Calculated properties

With HSE, we obtain for Sc3GaO6 in R-3 a maximum phonon frequency ω_max at Γ (HSE06, no NAC) of 699 cm^-1, an integrated molar absorption coefficient of the strongest IR line at the HSE06 level of 2092 km/mol per formula unit, a total IR intensity per unit volume (HSE06) of 82.65 km/mol per Å³, a HSE06 intensity of the strongest IR band as a share of the total IR intensity of 22 % and a HSE06 frequency of the most intense IR mode of 386 cm^-1.
With HSE, we obtain for MgGa2SiAs4 in I-42m a maximum phonon frequency ω_max at Γ (HSE06, no NAC) of 394 cm^-1, an integrated molar absorption coefficient of the strongest IR line at the HSE06 level of 476 km/mol per formula unit, a total IR intensity per unit volume (HSE06) of 10.27 km/mol per Å³ and a HSE06 intensity of the strongest IR band as a share of the total IR intensity of 25 %.
Calculations on AgHfF6 in C2/m with HSE (remark: relaxed again into space group I4/m) yield a maximum phonon frequency ω_max at Γ (HSE06, no NAC) of 651 cm^-1, an integrated molar absorption coefficient of the strongest IR line at the HSE06 level of 860 km/mol per formula unit, a total IR intensity per unit volume (HSE06) of 19.12 km/mol per Å³, a HSE06 intensity of the strongest IR band as a share of the total IR intensity of 30 % and a HSE06 frequency of the most intense IR mode of 467 cm^-1.